Crystal; Theory; Shortest film–substrate distance [Å]; Interface dipole potential [eV]
NiSb2(010)/Ca2Ge(011) interface; r2SCAN+rVV10; 2.60; 2.28